Computed values

1. Ga₃Cu₂Ta (P4/mmm, No. 123): HSE06 computed band gap 0.0 eV
2. PaNaF₆ (Fm3̄m, No. 225): r2SCAN energy above hull 38 meV/atom, cohesive energy 5.40 eV/atom, density 3.64 g/cm³, formation energy with spin-orbit coupling -3.825 eV/atom
3. Zr₂Y₂O₅S₂ (I4/mmm, No. 139): r2SCAN mean Bader charge (Y) 2.15 e, mean Bader charge (Zr) 2.64 e, mean Bader charge (O) -1.37 e, mean Bader charge (S) -1.35 e
4. Bi₂TbLi₃ (P3̄m1, No. 164), p-type carriers: r²SCAN with spin–orbit coupling (remark: The undoped crystal's own electrons and holes change the coefficient by 10 μV/K or more up to 10²⁰ per cm³ at 300 K, up to 10²⁰ at 600 K and up to 10²⁰ at 900 K, and the second set's often at heavier doping and lower temperature too. Those values, of which some even have their sign reversed, hang on the overlap, and on giving electrons and holes the same relaxation time. r2SCAN can close a real gap. In the DFT code and without spin-orbit coupling, HSE06 gives these bands a gap of 0.02 eV) Seebeck coefficient at 900 K (doping 1e+18 per cm³) -25 μV/K, Seebeck coefficient at 900 K (doping 1e+19 per cm³) -23 μV/K, Seebeck coefficient at 900 K (doping 1e+20 per cm³) -7 μV/K, Seebeck coefficient at 900 K (doping 1e+21 per cm³) 44 μV/K
5. α-GaN, Va_Ga-Ca_Ga complex: r2SCAN (remark: Ca_Ga–v_Ga(+1) can rearrange into a lower defect; the host may rearrange around Ca_Ga–v_Ga(+1); the host may rearrange around Ca_Ga–v_Ga(0); Ca_Ga–v_Ga can rearrange into a lower defect) transition level above valence band (+1/0) 0.45 eV
6. Pd₈SiP₂ (C2/m, No. 12): r2SCAN resistivity times mean free path along worst axis 21.3 ×10⁻¹⁶ Ω m²
7. Mn₂LaB₆ (Immm, No. 71): r2SCAN states at the Fermi level 0.25 per eV per atom
8. GdLa₁₅O₂₄ (C2, No. 5): r²SCAN and HSE06 electronic permittivity 3.73, ionic permittivity 13.2, refractive index 1.93, birefringence 0.001, reflectance below the gap 0.101, electronic polarisability 83.0 Å³ per formula unit
9. Bi₂CaSrO₆ (R3, No. 146), ε_biax = -0.75% in the (101̄0) plane: PBEsol energy relative to the unstrained cell 0.704 meV/atom, mean in-plane stress, positive in tension -1.003 GPa
10. Zr₂Se (P4/nmm, No. 129): r2SCAN reflectance (450 nm) 45 %, reflectance (550 nm) 49 %, reflectance (633 nm) 47 %, reflectance (650 nm) 46 %
11. ZnTeO4 (C2/c): r2SCAN distance to the next valence band 0.00 eV
12. B11 AuTi: r2SCAN elastic constant (C11) 205 GPa, elastic constant (C12) 133 GPa, elastic constant (C13) 128 GPa, elastic constant (C33) 216 GPa, elastic constant (C44) 93.2 GPa, elastic constant (C66) 113 GPa